Q: What does r2SCAN+SOC give for V2CoGa (P4/mmm)?
A: The Co orbital magnetic moment (spin quantization axis along c) is 0.064 μB and the μ_orb of Co (spins ∥ a) is 0.056 μB.

Q: What does r2SCAN+SOC give for Co2RhPt9 (P4/mmm)?
A: The Rh orbital magnetic moment (spin quantization axis along c) is 0.004 μB and the μ_orb of Rh (spins ∥ a) is 0.041 μB.

Task: estimate the r2SCAN+SOC result for the mercury manganese selenide HgMnSe2 (R-3m, no. 166).
Answer: Hg orbital magnetic moment (spin quantization axis along c) 0.001 μB and μ_orb of Hg (spins ∥ a) 0.003 μB

Q: What does r2SCAN+SOC give for the palladium chromium telluride Pd2CrTe6 (C2/m, no. 12)?
A: The μ_orb of Cr (spins ∥ b) is -0.006 μB.

Task: estimate the r2SCAN+SOC result for Y12Fe6In intermetallic (Im-3, no. 204).
Answer: μ_orb of Y (spins ∥ a) -0.003 μB and μ_orb of Fe (spins ∥ a) 0.040 μB

Q: What does r2SCAN+SOC give for V2MnRh3 intermetallic (Cmmm, no. 65)?
A: The μ_orb of V (spins ∥ b) is -0.013 μB and the V orbital magnetic moment (spin quantization axis along c) is -0.005 μB.

Task: estimate the r2SCAN+SOC result for the calcium vanadium oxide CaV2O4 (C2221, no. 20).
Answer: V orbital magnetic moment (spin quantization axis along c) -0.031 μB

Task: estimate the r2SCAN+SOC result for O1-CoO2 (P-3m1, no. 164).
Answer: Co orbital moment for magnetization along [0.50 1 −0.22] 0.070 μB, O orbital moment for magnetization along [0.50 1 −0.22] 0.003 μB, Co orbital moment for magnetization along [0.35 0.70 1] 0.009 μB and O orbital moment for magnetization along [0.35 0.70 1] 0.001 μB